Ca2CuNiN2 (P42/mnm) | r2SCAN | D_calc 4.28 g/cm^3 | ΔE vs. competing phases 24 meV/atom | E_coh 4.40 eV per atom | electronic DOS g(EF) 0.29 per eV per atom
Nb5C4 (P-3m1), treated as non-magnetic | PBE | D_calc 7.71 g/cm^3 | E_coh 7.93 eV per atom | electronic DOS g(EF) 0.51 per eV per atom
AlB2N3 (I-4m2), -0.8% equibiaxial strain in (001) | PBEsol | electron effective mass m* 0.43 m0
MnFe2Si2 (P4/m) | PBE | formation enthalpy -0.40 eV per atom
Li3Fe2O5 (Cc) | r2SCAN+U | maximum local magnetic moment 3.81 Bohr magnetons | saturation magnetisation μ_0M_s 0.12 T | E(lowest non-FM order) − E(FM) -81 meV per magnetic atom
ZrTaMn (Imma), -1% equibiaxial strain in (010) | PET-OMAD-S (machine-learned potential) | ΔE vs. the undeformed cell 2.483 meV/atom | ⟨σ∥⟩ (tension positive) -2.559 GPa
LaRhIr2Ga2 (Cmmm) | PBEsol | ω_log 9.0 meV | London penetration depth λL in the clean limit 50 nm | superconducting coherence length in the clean limit 89 nm | superconducting gap variation over the Fermi surface 95 % | λ × mean-squared phonon energy 120 meV² | depairing current density Jd of the defect-free crystal 46 MA/cm²
InBN2 (P-4m2) | PBEsol | elastic constant C13 154.7 GPa | elastic constant C33 428.6 GPa | elastic constant C44 119.3 GPa | ν_VRH 0.278 | vL (polycrystal) 7.602 km/s | aggregate shear-wave velocity VS 4.213 km/s
La2NiC2 (I4/mmm) | r2SCAN | volume 18.9 Å3/atom
D022 NbAl3 (I4/mmm), -2% uniaxial strain parallel to [110] | PBEsol | theoretical band gap 0.00 eV; vs observed: unstrained NbAl3 (tI8 (Al3Ti type), I4/mmm): band gap 0 eV (a metal, no gap)
CsBi2 (Fd-3m) | PBEsol | bulk modulus 33 GPa
Cs2AgTeCl (P-6m2) | r2SCAN | theoretical band gap 1.24 eV
wurtzite GeC, at p = 4.5 GPa | PBEsol | min. optical phonon freq. at Γ (imag. as negative) 149.2 cm^-1 | lattice thermal conductivity at 300 K, averaged over x, y and z 283.6 W/(m·K) | κ_lat ⊥ c at 300 K 289.1 W/(m·K) | lattice thermal conductivity κL along c at 300 K 272.7 W/(m·K) | orientation-averaged phonon thermal conductivity at 300 K for isotopically pure material 919.3 W/(m·K)
WSe2 grown at 1100 °C (anion share 0.7) with Ta at a doping level of 10^20.55 cm⁻³ | r2SCAN | log₁₀(p/cm⁻³) 20.55 | common logarithm of the solubility per cubic centimeter 21.02 | dopant supersaturation -0.316 eV
Cs2PbF6 (Fm-3m), at p = 2 GPa | r2SCAN | theoretical band gap 4.45 eV
BeCdZnTe3 (P3m1) | LDA | hole effective mass (harmonic mean over directions) 0.247 m0